Simulation summary

The (1 0 1) surface of orthorhombic SmPdAl (space group No. 62) was studied in r2SCAN meta-GGA, where its adsorption energy of the undissociated H2S molecule with the r²SCAN meta-GGA equals -0.79 eV.